DFT results

When the (001) facet of monoclinic MgRu16Zn2Si in C2/m (slab: large) is calculated with r2SCAN, the adsorption energy of C by r2SCAN is 3.01 eV, the adsorption energy of O by r2SCAN is -0.94 eV and the adsorption energy of C less that of O by r2SCAN is 3.94 eV.